Simulation summary

scheelite-type EuWO₄
functional: r²SCAN+D3
remark: D3 may have made this false
cell volume V: 334.8 Å³
number of formula units Z: 4
volume per atom: 13.95 Å³

cubic antiperovskite Mg₃AsN
functional: HSE06 hybrid DFT
conventional cell volume (Z = 1): 74.30 Å³

Li₂CdSiSe₂STe (Cm)
functional: PET-MAD-S 1.6 (machine-learned potential)
unit cell volume (16 atoms): 390.5 Å³

silver copper bromide (Ag₄CuBr₅) (R3m)
functional: PET-MAD-S 1.6 (machine-learned potential)
volume of the conventional unit cell (hexagonal axes, 30 atoms): 853.9 Å³

EuBeCl4 (I41/amd)
functional: r2SCAN meta-GGA
volume of the conventional unit cell: 609.1 Å³
number of formula units Z: 4
volume per atom: 25.38 Å³

V-Mn-Sn compound V₅Mn₂Sn (I4/mmm)
functional: r2SCAN meta-GGA
unit cell volume (16 atoms): 240.3 Å³
volume per atom: 15.02 Å³

Hf9Ni11 (I4/m)
functional: r2SCAN meta-GGA
unit cell volume (40 atoms): 614.4 Å³
volume per atom: 15.36 Å³

BeGa₂₃Nb₅PO₄₈ (P1)
functional: r2SCAN meta-GGA
unit cell volume: 871.3 Å³
number of formula units Z: 1

zinc mercury tin sulfide (Zn₄HgSnS₆) (P-3m1)
functional: DFT (PBE)
cell volume V (12 atoms): 224.3 Å³
volume per atom: 18.69 Å³

In6AlGaSb8 (Amm2)
functional: r2SCAN meta-GGA
unit-cell volume (32 atoms): 1075 Å³

CrMnAsF (Pmmn)
functional: r²SCAN+rVV10
volume of the unit cell: 131.7 Å³
number of atoms in the cell: 8
volume per atom: 16.46 Å³

cadmium zinc sulfide (CdZn₂S₃) (P3m1)
functional: r²SCAN+D3(BJ)
unit-cell volume: 125.8 Å³
number of formula units Z: 1

molybdenum ruthenium iridium oxide (MoRu₂IrO₈) (Pmmm)
functional: SevenNet-0 (machine-learned potential)
volume of the conventional unit cell: 134.1 Å³
number of atoms in the cell: 12

Ba₄O₃Cl₂ (P-3m1)
functional: r2SCAN meta-GGA
unit cell volume: 496.6 Å³
number of formula units Z: 2

NiAs-type NiS
functional: TPSS
unit cell volume (4 atoms): 53.00 Å³

InAlB₂N₄ (Pmm2)
functional: r2SCAN meta-GGA
unit cell volume (8 atoms): 72.11 Å³
volume per atom: 9.014 Å³